VNi$_{14}$Ga in P4/mmm; r2SCAN; product of resistivity and electron mean free path along the least favourable axis: 16.3 ×10⁻¹⁶ Ω m²; degree of transport spin polarisation: 45 %
Mg$_{3}$Ag$_{2}$Al in P4/mmm; r2SCAN; product of resistivity and electron mean free path along the least favourable axis: 12.0 ×10⁻¹⁶ Ω m²
Ta$_{2}$Ru$_{5}$SnB$_{2}$ in P4/mbm; r2SCAN; product of resistivity and electron mean free path along the least favourable axis: 72.3 ×10⁻¹⁶ Ω m²
MgIrCu in Imma; r2SCAN; product of resistivity and electron mean free path along the least favourable axis: 17.9 ×10⁻¹⁶ Ω m²; degree of transport spin polarisation: 21 %